Computed values

formula & symmetry & theory & result \\
\hline
C10H9IN2O & P-1 & r²SCAN+D3(BJ) & unit cell volume 490.9 Å³; number of formula units Z 2 \\
Co$_{2}$In$_{5}$Zr$_{4}$ & P2/m & PBEsol & unit cell volume 216.4 Å³; number of formula units Z 1; volume per atom 19.67 Å³ \\